First-principles data

When a P-for-Al substitution in α-Al2O3 is calculated with r²SCAN with HSE06 band edges (remark: further charges may be stable), the (0/+2) CTL above the VBM is 4.75 eV, the (0/+2) CTL below the CBM is 3.34 eV, the (-1/0) CTL above the VBM is 6.06 eV, the (-1/0) CTL below the CBM is 2.04 eV, the (-2/-1) CTL above the VBM is 6.42 eV and the (-2/-1) CTL below the CBM is 1.68 eV. When a Cl-for-O substitution in BiTeO4 in C2 (Wyckoff 4c, x = 0.1, y = 0.3, z = 0.36) is calculated with HSE06, the (-1/+1) CTL above the VBM is 2.45 eV and the (-1/+1) CTL below the CBM is 1.29 eV. We ran HSE06 on an As antisite on the In site in ordered In0.125Ga0.875As in F-43m (remark: further charges may be stable) and found that its (+1/+2) CTL above the VBM is 0.59 eV and its (+1/+2) CTL below the CBM is 0.46 eV. We ran r²SCAN with HSE06 band edges on a native Zr interstitial in Lu2ZrO5 in Cmcm (remark: further charges may be stable) and found that its (-1/0) CTL above the VBM is 5.30 eV, its (-1/0) CTL below the CBM is 0.50 eV, its (-2/-1) CTL above the VBM is 5.52 eV and its (-2/-1) CTL below the CBM is 0.28 eV. We ran DD-RSH-CAM on a missing S atom in SnS2 in Fd-3m (remark: further charges may be stable) and found that its (0/+2) CTL above the VBM is 1.85 eV and its (0/+2) CTL below the CBM is 0.66 eV. We ran r²SCAN+rVV10 with HSE06 band edges on a Se antisite on the Cd site in Ag2CdSiSe4 in I-42m (remark: further charges may be stable) and found that its (-1/0) CTL above the VBM is 0.90 eV, its (-1/0) CTL below the CBM is 0.50 eV, its (-2/-1) CTL above the VBM is 1.19 eV and its (-2/-1) CTL below the CBM is 0.21 eV. When a missing S atom in ordered Mg0.4Zn0.6Se0.2S0.8 in I-4m2 (crystallographic site 4f, (x, y, z) = (0, 0.5, 0.05)) is calculated with r²SCAN with HSE06 band edges (remark: further charges may be stable), the (0/+2) CTL above the VBM is 1.96 eV, the (0/+2) CTL below the CBM is 1.57 eV, the (-2/0) CTL above the VBM is 3.16 eV and the (-2/0) CTL below the CBM is 0.37 eV. We ran HSE06 on a missing P atom in MgSiP2 in Pna21 (Wyck. 4a, frac. coords. 0.1 0.15 0.4) (remark: further charges may be stable) and found that its (-1/0) CTL above the VBM is 1.50 eV and its (-1/0) CTL below the CBM is 1.05 eV. When a Lu-for-Hf substitution in a-O-Hf-Si (16.7 at.% Hf and 16.7 at.% Si, balance O) (mean of the individual site values) is calculated with HSE06 (remark: this method failed its lab check; a learned potential made the glass; the carrier often lies away from the defect), the (-1/0) CTL above the VBM is 1.15 eV and the (-1/0) CTL below the CBM is 4.79 eV. When F on Te's site in Zn2TeSe in P-4m2 is calculated with r²SCAN+rVV10 with HSE06 band edges, the (-1/+1) CTL above the VBM is 1.22 eV and the (-1/+1) CTL below the CBM is 0.77 eV. We ran r²SCAN+rVV10 with HSE06 band edges on a Br-for-Te substitution in InSiTe3 in P-31m (remark: further charges may be stable) and found that its (0/+1) CTL above the VBM is 0.94 eV and its (0/+1) CTL below the CBM is 0.02 eV. We ran DD-RSH-CAM on a Mg-for-Zr substitution in polar orthorhombic ZrO2 and found that its (+1/+2) CTL above the VBM is 0.53 eV, its (+1/+2) CTL below the CBM is 5.92 eV, its (0/+1) CTL above the VBM is 1.75 eV, its (0/+1) CTL below the CBM is 4.69 eV, its (-2/0) CTL above the VBM is 2.09 eV and its (-2/0) CTL below the CBM is 4.35 eV. When an O-for-P substitution in ordered GaSb0.5P0.5 in I-42d is calculated with HSE06, the (-1/+1) CTL above the VBM is 0.76 eV and the (-1/+1) CTL below the CBM is 0.84 eV. When Al on Zn's site in Cu2ZnIn2S5 in Cm is calculated with r²SCAN with HSE06 band edges, the (0/+1) CTL above the VBM is 1.14 eV and the (0/+1) CTL below the CBM is 0.02 eV. When a N-for-Se substitution in AgZn2GaSe4 in I-42m is calculated with DD-RSH-CAM (remark: further charges may be stable), the (0/+1) CTL above the VBM is 0.29 eV, the (0/+1) CTL below the CBM is 2.09 eV, the (-1/0) CTL above the VBM is 0.41 eV and the (-1/0) CTL below the CBM is 1.97 eV. We ran DD-RSH-CAM on S on O's site in HfZrO4 in P21 (site 2a at 0.43 0.14 0.37) (remark: further charges may be stable) and found that its (-2/-1) CTL above the VBM is 6.03 eV and its (-2/-1) CTL below the CBM is 0.71 eV. We ran HSE06 on Si on Ga's site in BaGaSnH in P3m1 and found that its (0/+1) CTL above the VBM is 0.82 eV and its (0/+1) CTL below the CBM is 0.00 eV. We ran r²SCAN with HSE06 band edges on a F-for-S substitution in ullmannite-type BiIrS and found that its (0/+1) CTL above the VBM is 1.17 eV, its (0/+1) CTL below the CBM is 0.23 eV, its (-1/0) CTL above the VBM is 1.21 eV and its (-1/0) CTL below the CBM is 0.19 eV. When Ba on Rb's site in RbTi2Br9 in P2/c is calculated with r²SCAN+rVV10 with HSE06 band edges, the (0/+1) CTL above the VBM is 1.89 eV and the (0/+1) CTL below the CBM is 0.80 eV. We ran r²SCAN with HSE06 band edges on interstitial F in diamond-cubic Ge in Fd-3m (remark: further charges may be stable) and found that its (-1/+1) CTL above the VBM is 0.08 eV and its (-1/+1) CTL below the CBM is 0.68 eV. When F on O's site in HfMo2O8 in P-31c (site 12i at 0.05 0.36 0.8) is calculated with HSE06, the (0/+1) CTL above the VBM is 3.71 eV and the (0/+1) CTL below the CBM is 0.95 eV. We ran HSE06 on Si on Ga's site next to Ti on Ga's site in β-Ga2O3 in C2/m and found that its (+1/+2) CTL above the VBM is 3.24 eV and its (+1/+2) CTL below the CBM is 0.95 eV. When N on O's site in LiNbO2 in R3m (site 3a at 0 0 0.59) is calculated with HSE06, the (-1/0) CTL above the VBM is 0.05 eV and the (-1/0) CTL below the CBM is 2.40 eV. We ran r²SCAN with HSE06 band edges on F on O's site in alpha-Sr3(PO4)2 in R-3m (site 6c at 0 0 0.33) (remark: further charges may be stable) and found that its (-1/+1) CTL above the VBM is 4.94 eV and its (-1/+1) CTL below the CBM is 2.50 eV. When a Dy-for-Zn substitution in ZnAlAsSe in R3m is calculated with HSE06 (remark: further charges may be stable; 4f levels left out), the (-1/+1) CTL above the VBM is 2.32 eV and the (-1/+1) CTL below the CBM is 0.10 eV. When a native Cd interstitial in wurtzite CdTe in P63mc is calculated with r²SCAN+rVV10 with HSE06 band edges (remark: further charges may be stable), the (+1/+2) CTL above the VBM is 0.77 eV, the (+1/+2) CTL below the CBM is 0.85 eV, the (0/+1) CTL above the VBM is 1.16 eV and the (0/+1) CTL below the CBM is 0.45 eV. When N vacancy in C8H20Cl4N2Pb in P21/c is calculated with r²SCAN+rVV10 with HSE06 band edges (remark: further charges may be stable; By its imaginary polar vibration the perfect crystal would distort at 0 K, and these numbers are for the undistorted form), the (-1/+1) CTL above the VBM is 0.89 eV and the (-1/+1) CTL below the CBM is 3.00 eV. When a missing O atom in Sr3SbBO3 in P63/mmc is calculated with r²SCAN with HSE06 band edges, the (+1/+2) CTL above the VBM is 0.39 eV, the (+1/+2) CTL below the CBM is 2.53 eV, the (0/+1) CTL above the VBM is 0.97 eV and the (0/+1) CTL below the CBM is 1.96 eV. We ran HSE06 on a Ni-for-Ta substitution in Ta2Pd3Se8 in Pbam and found that its (0/+1) CTL above the VBM is 0.26 eV, its (0/+1) CTL below the CBM is 0.97 eV, its (-1/0) CTL above the VBM is 0.64 eV, its (-1/0) CTL below the CBM is 0.59 eV, its (-2/-1) CTL above the VBM is 1.11 eV and its (-2/-1) CTL below the CBM is 0.12 eV. When S vacancy in Mg4P6N12S in I-43m is calculated with HSE06 (remark: further charges may be stable), the (+1/+2) CTL above the VBM is 2.15 eV, the (+1/+2) CTL below the CBM is 4.20 eV, the (0/+1) CTL above the VBM is 2.70 eV, the (0/+1) CTL below the CBM is 3.65 eV, the (-1/0) CTL above the VBM is 5.42 eV and the (-1/0) CTL below the CBM is 0.93 eV. When F vacancy in C20H10BF2N3S4 in P-1 (site 2i at 0.4 0.78 0.13) is calculated with DD-RSH-CAM (remark: further charges may be stable), the (0/+1) CTL above the VBM is 1.08 eV and the (0/+1) CTL below the CBM is 2.41 eV. When a Sb-for-Sn substitution in SnTe3O8 in Ia-3 is calculated with r²SCAN with HSE06 band edges, the (-1/+1) CTL above the VBM is 3.39 eV and the (-1/+1) CTL below the CBM is 1.27 eV.